Computed values

Formula, Space group, System, Method, Remark, Surface energy [J/m²], expt.
Ge2O3 (0001) surface, "R-3, #148", "top layer Ge, then 3 O", r²SCAN+rVV10, -, 0.14, -
CuCd2GaTe4, I-42m, (101) surface, r²SCAN, -, 0.36, -
Mn8FeNi9Al18 (010) surface, "C2/m, #12", -, r²SCAN, -, 1.75, -
SrHfV2O8 (101) surface, "C2/m, #12", "top layer 2 O, then 2 O and V", r²SCAN, -, 0.56, -
BaCaSi (100) surface, "Pnma, #62", -, r²SCAN, -, 0.58, -
LaAl, Cmcm, (111) surface, r²SCAN+rVV10, -, 1.21, -
corundum-type Mg4Ta2O9 (10-11) surface, -, -, r²SCAN, -, 1.36, -
CuAlTeO6, P42nm, "(100) surface, ending in 3 O over CuAlTe, pattern: 1 of 2 that end so", r²SCAN, -, 1.36, -
Gd3In5 (112) surface, "Cmcm, #63", -, r²SCAN, -, 0.98, -
LuPt2B (21-30) surface, "P6222, #180", -, r²SCAN, -, 1.91, -
Ca2Mg3Ir (10-10) surface, "P63/mmc, #194", 10.2-Å-thick slab, r²SCAN, -, 0.72, -
SrSeF (11-2) surface, "C2/m, #12", -, r²SCAN+U, perhaps lowered by a distortion, 0.33, -
Hf3SiO8 (111) surface, "P-43m, #215", -, r²SCAN, -, 1.49, -
Cd4HgO5 (100) surface, "C2/m, #12", 14.4-Å-thick slab, r²SCAN, -, 1.54, -
Sc5Te2 (001) surface, "Cmcm, #63", -, r²SCAN+rVV10, -, 1.05, -
Mn3Pd5 (001) surface, "Cmmm, #65", -, r²SCAN, -, 1.69, -
rock-salt SnSb, Fm-3m, "(100) surface, ending in SnSb over SnSb", r²SCAN+rVV10, -, 0.48, -
HoAu3Al7 (21-31) surface, "R-3c, #167", -, PBEsol, -, 1.40, -
B2 ScPd (211) surface, -, -, r²SCAN, -, 1.45, -
Hf3TaGa2 (131) surface, "Fmm2, #42", -, r²SCAN, -, 2.13, -
Mo2C, Pnnm, "(010) surface, 10.4 Å film", HSE06, doubtful: it includes the strain energy of another functional's geometry, 3.24, -
GeSb4Te4 (10-10) surface, "P-3m1, #164", "top layer half a layer of GeTe2, then Sb2Te", r²SCAN+rVV10, -, 0.50, -
SrGaBi (100) surface, "Pnma, #62", 12.5-Å-thick slab, rev-vdW-DF2, doubtful: it includes the strain energy of another functional's geometry, 0.70, -
Ni3GeO8 (01-12) surface, "R-3m, #166", spin-restricted, r²SCAN, may be polar, 1.40, -
α-Ti (10-11) surface, -, 15.4-Å-thick slab, HISS, doubtful: it includes the strain energy of another functional's geometry, 2.28, Ti (P63/mmc): mean surface energy 1.7 J/m²
Tb2PtGe3 (21-31) surface, "P6/mmm, #191", -, r²SCAN, -, 1.09, -
CuCd2InSe4, Cm, "(010) surface, 4.2 Å film", r²SCAN, -, 0.30, -
ScHfP2 (10-10) surface, "R-3m, #166", 6.4-Å-thick slab, HSE06, doubtful: it includes the strain energy of another functional's geometry, 2.16, -
Ga2AlAsTe3 (001) surface, "Cm, #8", -, r²SCAN, may be polar, 0.46, -
Fe2Be (100) surface, "I4/mcm, #140", -, r²SCAN, -, 2.72, -
HfFeP (10-11) surface, "P-62m, #189", -, r²SCAN, -, 2.16, -
Cr (001) surface, "Pm-3n, #223", 8.4-Å-thick slab, LDA, doubtful: it includes the strain energy of another functional's geometry, 3.92, "Cr (bcc, Im-3m): mean surface energy 2.2 J/m²"